Simulation summary

r2SCAN+rVV10 gives Ba2IrZn (R3m) an incompressibility of 22 GPa. r2SCAN meta-GGA gives Th3Te (Pbcm) an incompressibility of 57 GPa. r2SCAN+rVV10 predicts that CuCd (Pm-3m) has an incompressibility of 111 GPa. r2SCAN meta-GGA gives Pd2In3 (P-3m1) an incompressibility of 106 GPa. r2SCAN meta-GGA gives Cu3BSe4 (I-42m) an incompressibility of 85 GPa. r2SCAN meta-GGA gives Y3Cu6Ga5 (Immm) an incompressibility of 104 GPa. r2SCAN meta-GGA predicts that MgV2Ir3 (P4/mmm) has an incompressibility of 214 GPa. r2SCAN meta-GGA gives ZnAu2F12 (C2/c) an incompressibility of 30 GPa. r2SCAN meta-GGA gives ScPdGa2 (Cmcm) an incompressibility of 118 GPa. r2SCAN meta-GGA predicts that Ta4AlB (P4/mcc) has an incompressibility of 215 GPa. r2SCAN+rVV10 gives ScZr4Te8 (R-3m) an incompressibility of 48 GPa. r2SCAN+rVV10 predicts that Ca2LaZn2Si2 (R-3m) has an incompressibility of 47 GPa. GGA-PBEsol gives Cd2HgZnTe4 (P3m1) an incompressibility of 43 GPa. r2SCAN meta-GGA gives Ni7Ge4 (Imm2) an incompressibility of 179 GPa. r2SCAN meta-GGA gives Ti2TcAl (Fm-3m) an incompressibility of 170 GPa. GGA-PBEsol predicts that TaMoW2 (Fm-3m) has an incompressibility of 286 GPa. r2SCAN meta-GGA gives ScFe3Si2 (P6/mmm) an incompressibility of 151 GPa. r2SCAN meta-GGA predicts that Re6OsIr (P-3m1) has an incompressibility of 397 GPa. r2SCAN meta-GGA gives Ca3Co4P4 (I-43m) an incompressibility of 124 GPa. r2SCAN meta-GGA predicts that TaWSi (Pnma) has an incompressibility of 253 GPa. r2SCAN meta-GGA predicts that Rh4Zn2GaGe (P4/mmm) has an incompressibility of 212 GPa. PET-OMAD-S (machine-learned potential) gives GaAl2P2N (Imm2) an incompressibility of 105 GPa. r2SCAN+rVV10 gives In2Sb2Te5 (R-3m) an incompressibility of 27 GPa. r2SCAN meta-GGA predicts that TiFeSb (F-43m) has an incompressibility of 102 GPa. GGA-PBEsol predicts that Zn3Sb2O6 (P21/c) has an incompressibility of 22 GPa. r2SCAN meta-GGA predicts that Ti3CrRh2 (Cmmm) has an incompressibility of 201 GPa. r2SCAN meta-GGA predicts that Ca2Au2Al3 (C2/m) has an incompressibility of 67 GPa. r2SCAN+U predicts that Y4Co3RuO14 (R-3m) has an incompressibility of 200 GPa. r2SCAN meta-GGA predicts that ZnScInS4 (Imma) has an incompressibility of 80 GPa. r2SCAN meta-GGA predicts that BaPt2ZnSn (I-4m2) has an incompressibility of 87 GPa. r2SCAN meta-GGA predicts that RhP3O9 (P-1) has an incompressibility of 27 GPa. PET-MAD-S 1.6 (machine-learned potential) predicts that Mg2LaZnP3 (P6_3/mmc) has an incompressibility of 62 GPa.